First-principles data

r²SCAN+U+rVV10 run on Co1 F1 H1 O1 (space group R3m) finished: cobalt electric field gradient (V_zz) = 10.5 ×10²¹ V/m², EFG asymmetry parameter η at the Co site = 0.00, magnitude of the Co quadrupole coupling constant = 106 MHz, highest pure quadrupole resonance frequency of cobalt = 22.8 MHz, oxygen electric field gradient (V_zz) = 9.66 ×10²¹ V/m², EFG asymmetry parameter η at the O site = 0.00
r2SCAN run on rock-salt HfN (remark: without LO-TO splitting) finished: highest phonon wavenumber at q = 0 (without LO–TO splitting) = 492 1/cm
SevenNet-l3i5 (machine-learned potential) run on Al1 Ir1 Rh1 Zn1 (space group F-43m), -2.4% biaxial strain in the (110) plane finished: min. optical phonon freq. at Γ (imag. as negative) = 150.7 1/cm
r2SCAN run on TaNi2Ga on GaN(0001) finished: interfacial energy γ = 1.86 J m⁻²
r2SCAN run on Ba1 I1 O6 Sc1 (space group P312) finished: electron effective mass in the ab plane = 0.66 m_0, electron m* (∥ c) = 0.90 m_0
r²SCAN+rVV10 shifted to the HSE06 gap run on Rb3Np3VS8 (space group R-3m) finished: n_⊥c (λ = 589 nm) = 1.57, refractive index along the c axis at 589 nm = 2.15
r2SCAN run on Gd3 In3 Pt2 (space group P-62m) finished: gadolinium electric field gradient (V_zz) = 11.7 ×10²¹ V/m², EFG asymmetry parameter η at the Gd site = 0.13, magnitude of the Gd quadrupole coupling constant = 359 MHz, highest pure quadrupole resonance frequency of gadolinium = 180 MHz, indium electric field gradient (V_zz) = -10.2 ×10²¹ V/m², EFG asymmetry parameter η at the In site = 0.48
r²SCAN+rVV10 run on Y3ZnC3 (space group Pmma) finished: wavelength of the dip in reflectivity = 520 nm, dip reflectance = 28 %
HSE06 run on KIn2F8 (space group C2/m) finished: calculated minimum direct band gap = 3.27 eV
HSE06 run on Li5 P1 Se1 (space group P4/mmm) finished: density = 2.294 g/cm3, mean distance to the closest neighbouring atom = 2.556 Å, unit-cell parameter a = 4.136 Å, unit-cell edge length c = 6.121 Å, mean distance d_avg of the 8 nearest atoms from the Se site = 2.534 Å
r2SCAN run on Ag3 Ba1 Mg1 (space group P6_3/mmc) finished: Re(ε) at 633 nm = -12, absorptive part ε_2 of the complex permittivity for 633 nm light = 14
r²SCAN shifted to the HSE06 gap run on Ag1 Li1 O2 Pr2 Se2 (space group P-4m2) finished: n_⊥c (λ = 589 nm) = 2.58, refractive index along the c axis at 589 nm = 2.50
PBEsol run on LiZrPtGa (space group F-43m) (remark: without LO-TO splitting) finished: highest phonon wavenumber at q = 0 (without LO–TO splitting) = 390 1/cm
r2SCAN run on O1 Pd1 S2 Sr1 (space group Cmcm), on the lattice of SrNiS2O finished: density of states within about 0.2 eV of the Fermi energy = 0.380 states/eV per atom
r²SCAN+rVV10 run on TlGaI4 (space group P21/c), (111) surface finished: surface energy σ = 0.18 J m⁻²
PBEsol run on Ga2 Sb1 Y1 (space group P4/mmm) finished: density of states within about 0.4 eV of the Fermi energy = 0.366 states/eV per atom
r2SCAN run on AgTeO4 (space group P21/c), at 300 K finished: cutoff frequency for 50% of the phonon heat transport in 100 nm grains = 93 1/cm, cutoff frequency for 90% of the phonon heat transport in 100 nm grains = 207 1/cm
r2SCAN run on Ga1 V8 (space group I4/mmm) finished: shear modulus of elasticity = 49.9 GPa, Young's modulus of elasticity = 135 GPa, Poisson coefficient = 0.35, density = 6.50 g/cm3, universal anisotropy factor A_U = 0.22
r²SCAN+rVV10 run on As3 Ga1 In2 (space group I-4m2), at 600 K finished: cutoff frequency for 50% of the phonon heat transport in 100 nm grains = 52 1/cm, cutoff frequency for 90% of the phonon heat transport in 100 nm grains = 126 1/cm
r2SCAN run on B4 Mo1 W1 (space group R3m), 1 + 1 superlattice finished: atomic volume = 9.1 Å³ per atom
PBEsol run on MnMo5Ru2C4N4 (space group P3m1), close pair finished: density of states within about 0.4 eV of the Fermi energy = 0.554 states/eV per atom
r2SCAN run on In4 La9 (space group I4/m) finished: number of electrons in occupied 5p states per In atom = 2.1, E_F-referenced center of mass of the occupied In 5p partial DOS = -1.31 eV
r²SCAN+rVV10 run on sulvanite-type Cu3VTe4 (space group P-43m), (111) surface, ending in V over 4 Te, from the bulk band edges finished: CBM depth below vacuum = 3.68 eV
Meep, on r²SCAN run on Cu3 Sc3 Te8 (space group R-3m) finished: 365 nm extinction ratio as a wire-grid polarizer = 14.9 dB, transmittance of the wire-grid polariser at a wavelength of 365 nm = 70 %